According to r²SCAN+rVV10, Sr₃Ag₈TiNb₃O₁₃ (space group P4/nmm) has a smallest principal plasma frequency ħω_p of 0.01 eV, a middle principal plasma frequency normalised by the highest of 1, a solar absorptivity of a planar surface of 46 %, a light transmittance τv of a layer of thickness 10 nm under daylight illumination of 84 %, a plasmonic figure of merit −ε′/ε″ at 633 nm of 1.06 and a reflectance at 633 nm of 53 %.